Computed values

| Compound | Symmetry | Theory | Result |
|---|---|---|---|
| BaSrCaH₄Cl₂ | P4/nmm, #129 | r2SCAN | unit cell volume 338.9 Å³; number of atoms in the cell 18 |
| K₅Cr₂S₆ | Cc, #9 | r2SCAN+rVV10 | unit cell volume 1508 Å³; number of formula units Z 4 |
| PbAl₂ZrO₆ | P4/mmm, #123 | PET-OMAD-S (machine-learned potential) | unit cell volume (Z = 1) 101.4 Å³ |
| MgZn₃Si₄As₈ | P1, #1 | HSE06 | unit cell volume 354.5 Å³; number of formula units Z 1 |
| Ba₃Zr₂Se₇ | I4/mmm, #139 | r2SCAN+rVV10 | unit cell volume 722.9 Å³; number of atoms in the cell 24 |
| RbKAuBi | Ama2, #40 | r2SCAN+rVV10 | unit cell volume (16 atoms) 582.6 Å³ |
| La5Si2O12 | C2/m | r2SCAN | unit cell volume (Z = 2) 545.3 Å³ |
| hafnium titanate (HfTiO₄) | Cmmm, #65 | HSE06 | unit cell volume 137.0 Å³; number of atoms in the cell 12 |